{"compound": "tetragonal Cu2PdSc2", "space_group": "I4/mmm, No. 139", "method": "SevenNet-l3i5 (machine-learned potential)", "softest optical mode frequency at q = 0 (negative if unstable) [cm^-1]": 71.58}
{"compound": "NaLi2Np3Se6", "space_group": "C2/m", "method": "DFT (r2SCAN)", "CBM effective mass [mₑ]": 0.46}